Simulation summary

At the BEEF-vdW level, BaO9Si3Ti (P-6c2) shows an elastic tensor component C33 of 202 GPa, an elastic tensor component C44 of 54.2 GPa and an elastic tensor component C66 of 59.1 GPa.